Co1 Ga1 Hf1 Mg1 (F-43m) by DFT (LDA) => DOS near EF (about ±0.2 eV) 0.578 states/eV per atom, mean Fermi velocity ⟨vF⟩ 3.029 10⁵ m/s
Mo3 Ru4 W1 (P-6m2) by DFT-r2SCAN => DOS near EF (about ±0.2 eV) 0.837 states/eV per atom
Al1 B1 V1 (Cmcm) by optPBE-vdW => DOS near EF (about ±0.2 eV) 0.643 states/eV per atom
dicalcium cuprate (Ca2CuO3) (Immm) by LDA (VWN) => DOS near EF (about ±0.2 eV) 0.119 states/eV per atom